When cubic Mn8La21C12Sb7 [Fm-3m] is calculated with DFT-r2SCAN, the number of 5d electrons per lanthanum atom in filled states is 2.1, the number of 4f electrons per lanthanum atom in filled states is 0.2, the occupied La 4f band center relative to the Fermi level is -1.86 eV, the number of 3d electrons per manganese atom in filled states is 5.6, the occupied Mn 3d band center relative to the Fermi level is -2.67 eV and the number of 2p electrons per carbon atom in filled states is 3.2.
We ran DFT-r2SCAN on monoclinic Pt8CoV2 [C2/m] and found that its electronic density of states at the Fermi level N(EF) is 0.78 per eV per atom.
We ran DFT-r2SCAN on orthorhombic Co6Hf5Mg [Immm] and found that its net magnetic moment μ is 0.35 Bohr magnetons per atom.
When Hf3TiSe8 [R-3m] is calculated with r2SCAN+rVV10 shifted to the HSE06 gap, the theoretical E_onset − Eg is 0.09 eV, the direct absorption onset at α = 10 μm⁻¹ is 1.79 eV, the 589 nm absorption coefficient due to k-conserving transitions is 21 per μm and the limiting efficiency of a 0.5-micrometre-thick solar cell based on the direct absorption spectrum is 21.0 %.
When ZrO(SeO3) [Pnma] is calculated with DFT-r2SCAN, the crystallographic density Dx is 4.30 g/cm³, the decomposition energy (negative if stable) is 14 meV atom⁻¹ and the cohesive energy is 5.52 eV/atom.
When hexagonal Ga2RuHf6 [P-62m] is calculated with DFT-r2SCAN, the ρλ product along the least favorable axis is 19.9 ×10⁻¹⁶ Ω m².
When In2GaAlSb4 [Cm] is calculated with DFT-r2SCAN, the cell parameter a is 14.93 angstrom, the b is 4.497 angstrom, the c-axis length is 7.780 angstrom, the crystallographic density Dx is 5.251 g/cm³, the mean nearest-neighbour distance is 2.708 angstrom and the lattice angle β of the conventional cell is 100.1 degrees.
We ran PBE0-1/3 on SnB2ZrS3O3 [P1] and found that its lowest ω_opt(Γ) (< 0 if imaginary) is 59.96 cm-1.
When cubic NbMnTl6S8 [P-43m] is calculated with r2SCAN+rVV10, the absolute value of the spin moment μS at the Mn site (SOC included) is 1.89 μB and the total spin magnetic moment with spin-orbit coupling is 1.99 μB per formula unit.
We ran r2SCAN+rVV10 with HSE06 band edges on Li(Cd) in orthorhombic Cd3SeS2 [Fdd2] (16b lattice site, (x, y, z) = (0.01, 0.42, 0.51), growth limit where this defect forms most easily) (remark: further charges may be stable) and found that its formation energy ΔEf with the Fermi level at the center of the bandgap is 0.46 eV.
We ran r2SCAN with HSE06 band edges on N on S's site in LaAg3P2S8 [C2/c] (site 8f at 0.14 0.25 0.31) and found that its acceptor level (0/−1) above Ev is 0.73 eV and its acceptor level (0/−1) below Ec is 2.31 eV.
We ran DFT-HSE06 on rhombohedral Cu6Si [R-3m] and found that its average DOS within approximately ±0.2 eV of the Fermi level is 0.219 states/eV per atom.
We ran DFT-HSE06 on cubic TlY3 [Pm-3m] and found that its lowest ω_opt(Γ) (< 0 if imaginary) is 79.48 cm-1.
We ran DFT-r2SCAN on hexagonal Al3Hf4 [P6/mmm] and found that its shear modulus G is 98 GPa and its elastic modulus (E) is 233 GPa.
When Y3Au2 deposited on ZnTe(001) is calculated with r2SCAN with HSE06 band edges (remark: this method failed its lab check), the ΦBn is 1.03 eV and the ΦBp is 0.93 eV.
When the (001) surface of LiPrP [P4/nmm] is calculated with RPBE, the DFT-RPBE adsorption energy E_ads of O is -2.36 eV.
When neutral Vac(Sc) (3-fold site) in hexagonal Sc4P3Te [P63/mmc] (supercell size: 48 atoms) is calculated with DFT-HSE06, the average DOS within approximately ±0.4 eV of the Fermi level is 0.171 states/eV per atom.
We ran DFT-r2SCAN on tetragonal GaZn2CoSr [P4/mmm] and found that its zz component of the Sr electric-field-gradient tensor in its principal axis system is -0.21 ×10²¹ V/m², its asymmetry parameter of the electric field gradient at Sr is 0.00, its Sr quadrupolar coupling constant CQ (absolute value) is 1.55 MHz, its maximum strontium nuclear quadrupole resonance (NQR) frequency is 0.258 MHz, its zz component of the Co electric-field-gradient tensor in its principal axis system is 1.18 ×10²¹ V/m² and its asymmetry parameter of the electric field gradient at Co is 0.00.
When L12 Co3Ti is calculated with DFT-r2SCAN, the largest local moment is 1.33 μB, the net magnetization is 0.72 T and the modulus of the electron spin polarization P(EF) is 93 %.
We ran DFT-r2SCAN on monoclinic Co2GeSi [P21] and found that its cobalt 3d density of states at the Fermi energy per eV per cobalt atom is 0.32, its germanium 4s density of states at the Fermi energy per eV per germanium atom is 0.008, its germanium 4p density of states at the Fermi energy per eV per germanium atom is 0.041 and its silicon 3p density of states at the Fermi energy per eV per silicon atom is 0.040.
We ran PET-OMat-S (machine-learned potential) on monoclinic Pb7SnIr2 [Cm] and found that its atomic volume is 27.0 Å³/atom.
When cubic ZnIn2S4 [Fd-3m] is calculated with DFT-r2SCAN, the K0 is 78 GPa.
We ran DFT-r2SCAN on orthorhombic GaNi3V2 [Cmmm] and found that its Curie temperature TC is 377 K, its magnetic ordering temperature in the mean-field approximation is 474 K, its θCW is 474 K and its spin wave (SW) bandwidth WSW is 241 meV.
When the (110) surface of monoclinic Co2Fe [C2/m] (13.6 Å slab) is calculated with DFT-PBEsol, the mean nearest-neighbour distance is 2.344 angstrom, the film thickness measured between the outermost atomic centers is 12.35 angstrom and the min. internuclear distance is 2.235 angstrom.
We ran DFT-r2SCAN on the (11-1) surface of monoclinic GaCuTeS [Cc] (top layer Cu, then S, from the bulk band edges) and found that its surface ionization energy is 5.14 eV.
When tetragonal NiFe4Ti5 [P4/mmm] is calculated with DFT-r2SCAN, the net magnetization is 0.12 T and the spin polarization at EF is 41 %.
We ran DFT-r2SCAN on tetragonal Ni2Co3 [P4/mmm] and found that its atomic volume is 10.7 Å³/atom.
When fluorite calcium fluoride is calculated with DFT-PBEsol, the lowest ω_opt(Γ) (< 0 if imaginary) is 248.9 cm-1, the average κL at 300 K is 8.846 W/mK and the direction-averaged lattice contribution to the thermal conductivity at 300 K with every element isotopically pure is 8.886 W/mK. Experiment gives CaF2 (Fm-3m) a thermal conductivity of 9.5 W/(m K) (298 K).
When conduction-band electrons in rhombohedral YRbS2 [R-3m] is calculated with r2SCAN + spin-orbit coupling, the Seebeck coefficient at 600 K and a carrier concentration of 1e+18 cm⁻³ is -627 uV/K, the Seebeck coefficient at 600 K and a carrier concentration of 1e+19 cm⁻³ is -429 uV/K, the Seebeck coefficient at 600 K and a carrier concentration of 1e+20 cm⁻³ is -237 uV/K and the Seebeck coefficient at 600 K and a carrier concentration of 1e+21 cm⁻³ is -83 uV/K.
We ran DFT-PBEsol on the (11-20) surface of SrLaZn2Si2 [P-3m1] (4.2 Å film) and found that its average DOS within approximately ±0.2 eV of the Fermi level is 0.997 states/eV per atom.
We ran DFT-r2SCAN on orthorhombic TiCaK2O4 [Pmn21] and found that its atomic volume is 18.5 Å³/atom.
When orthorhombic FeMnSi5 [Amm2] is calculated with DFT-r2SCAN, the atomic volume is 13.1 Å³/atom.